First-principles data

Gd2Mo3O12 (space group C2/c)
functional: r²SCAN+U+rVV10
effective hole mass mh* along the direction of smallest mass: 6.62 m_0
hole effective mass in the heaviest direction: 12.71 m_0
energy separation between the VBM and the opposite-spin valence band edge: 0.01 eV
VB1–VB2 splitting at the VBM: 0.09 eV

MgP₂ (space group No. 92)
functional: r2SCAN
effective hole mass mh* along the direction of smallest mass: 1.36 m_0
hole effective mass in the heaviest direction: 1.77 m_0
m*_DOS,h: 3.91 m_0
VB1–VB2 splitting at the VBM: 0.23 eV
smallest separation ΔE_min to the next band for near-edge hole states: 0.00 eV
energy separation between the VBM and the opposite-spin valence band edge: 0.00 eV